r2SCANh gives Ca2MgN2 in #12 (+1% (001) biaxial strain, out-of-plane dimension fixed) a theoretical band gap of 1.2 eV. r2SCAN+rVV10 with HSE06 band edges predicts that the P4_2/nmc HfO2(100)/Fm-3m PbS(110) interface has a valence offset (film less substrate) of -2.64 eV and a conduction offset (film less substrate) of 3.23 eV. r2SCAN+rVV10 gives NaLiMnTe2 in P3m1 a theoretical least direct gap of 2.08 eV and a theoretical band gap with spin-orbit coupling of 1.66 eV. r2SCAN+U predicts that TlMnF4 in #15 (300 K) has a lattice thermal conductivity within one 100 nm grain (a) of 0.65 W/(m K), a lattice thermal conductivity within one 100 nm grain (b) of 0.91 W/(m K) and a lattice thermal conductivity within one 100 nm grain (c) of 0.96 W/(m K). optB88-vdW predicts that Ti2Se3 in #166 has a volume of 21 Å³ per atom. MN12-SX gives α-germanium telluride (uniaxial strain ∥ [1-100]: +1%) a theoretical smallest direct gap of 1.693 eV. DFT-r2SCAN gives CaCu2Al2 in #139 a density of states within about 0.4 eV of the Fermi level of 0.442 states/eV per atom. DFT-r2SCAN predicts that La4Ge2N in #11 has a theoretical band gap of 0.0 eV. DFT-r2SCAN gives K2U2O7 in Imma an electrons per atom (filled shells, K 3p) of 6.0, a band centre from the valence band top (filled shells, K 3p) of -11.63 eV, an electrons per atom (filled shells, U 6d) of 1.7, a band centre from the valence band top (filled shells, U 6d) of -3.18 eV, an electrons per atom (filled shells, U 5f) of 2.5 and a band centre from the valence band top (filled shells, U 5f) of -1.86 eV. DFT-r2SCAN predicts that Hf2InB in #194 has a plasma frequency of 4.49 eV, a rms Fermi velocity of 5.49 ×10⁵ m/s, a resistivity times mean free path of 14.1 ×10⁻¹⁶ Ω m², a lowest plasma frequency of 2.40 eV, a highest plasma frequency of 5.23 eV and a resistivity times mean free path along best axis of 10.7 ×10⁻¹⁶ Ω m². DFT-PBEsol predicts that Ga3GeCN3 in #6 (external pressure of 3 GPa) has a lowest optical phonon at the zone centre (negative if imaginary) of 136.5 cm⁻¹, a mean electronic relative permittivity of 6.321 and a long-wavelength refractive index (mean over directions) of 2.514. r2SCAN+rVV10 gives Ca3N in #193 an elastic constant (C11) of 48.2 GPa, an elastic constant (C12) of 14.1 GPa, an elastic constant (C13) of 4.9 GPa, an elastic constant (C33) of 116 GPa and an elastic constant (C44) of 5.7 GPa. DFT-r2SCAN gives LaRh2Bi2 in #129 a field gradient Vzz (La) of 2.12 ×10²¹ V/m², a field gradient's asymmetry (La) of 0.00, a quadrupole coupling size (La) of 10.5 MHz and a highest NQR line (La) of 2.26 MHz. DFT-r2SCAN gives CuInMo2O8 in #15 an electronic permittivity of 10.0, an ionic permittivity of 12.2, a refractive index of 3.17, a birefringence of 0.703, a reflectance below the gap of 0.271 and an electronic polarisability of 24.6 Å³ per formula unit. r2SCAN+rVV10 gives PbOsBr6 in C2/c a sizes of spin moments (with spin-orbit coupling, Os) of 1.06 μB. RPA@r2SCAN predicts that ordered Mg0.5Hg0.5O in #59 has a formation energy of -1.6 eV per atom.